DFT results

formula; method; remark; result
Si0.65625Ge0.21875Sn0.125–Ge heterointerface, pseudomorphic on Ge(001); HSE06 with spin–orbit coupling; -; "conduction band offset (Ge relative to Si0.65625Ge0.21875Sn0.125) 0.309 eV; valence band offset (Si0.65625Ge0.21875Sn0.125 relative to Ge) -0.318 eV; calculated band gap of Si0.65625Ge0.21875Sn0.125 0.724 eV; calculated band gap of Ge 0.716 eV"
β-Ga2O3–β-Al1.25In0.5Ga0.25O3 heterointerface, pseudomorphic on β-Ga2O3(−201); a dielectric-dependent hybrid with spin–orbit coupling; -; "conduction band offset (β-Al1.25In0.5Ga0.25O3 relative to β-Ga2O3) 0.624 eV; calculated band gap of β-Ga2O3 5.050 eV; calculated band gap of β-Al1.25In0.5Ga0.25O3 5.586 eV"
GaSb/Al0.3125Ga0.6875P0.125Sb0.875 on GaSb(001); HSE06 with spin–orbit coupling; -; "conduction band offset (Al0.3125Ga0.6875P0.125Sb0.875 relative to GaSb) 0.167 eV; valence band offset (GaSb relative to Al0.3125Ga0.6875P0.125Sb0.875) 0.167 eV; calculated band gap of GaSb 0.589 eV; calculated band gap of Al0.3125Ga0.6875P0.125Sb0.875 0.923 eV"
SrZrO3–Sr0.5Ca0.5Zr0.5Hf0.5O3 heterointerface, pseudomorphic on SrZrO3(001); a dielectric-dependent hybrid with spin–orbit coupling; this method failed a lab check: barrier for electrons; conduction band offset (Sr0.5Ca0.5Zr0.5Hf0.5O3 relative to SrZrO3) 0.293 eV
SrTiO3–NaNb0.75Ta0.25O3 heterointerface, pseudomorphic on SrTiO3(001); a dielectric-dependent hybrid with spin–orbit coupling; this method failed a lab check: barrier for electrons; conduction band offset (NaNb0.75Ta0.25O3 relative to SrTiO3) -0.263 eV
ZnO–Mg0.1875Cd0.25Zn0.5625O heterointerface, pseudomorphic on ZnO(10−10); HSE06 with spin–orbit coupling; -; "conduction band offset (Mg0.1875Cd0.25Zn0.5625O relative to ZnO) -0.301 eV; calculated band gap of ZnO 2.47 eV; calculated band gap of Mg0.1875Cd0.25Zn0.5625O 2.31 eV"
PbZrO3–PbHfO3 heterointerface, pseudomorphic on PbZrO3(001); a dielectric-dependent hybrid with spin–orbit coupling; this method failed a lab check: barrier for electrons; conduction band offset (PbHfO3 relative to PbZrO3) -0.149 eV
Zn0.9375Mg0.0625S0.1875Se0.8125–Al0.9375Ga0.0625As0.9375Sb0.0625 heterointerface, pseudomorphic on GaAs(110); HSE06 with spin–orbit coupling; this method failed a lab check: barrier for electrons; conduction band offset (Al0.9375Ga0.0625As0.9375Sb0.0625 relative to Zn0.9375Mg0.0625S0.1875Se0.8125) 0.191 eV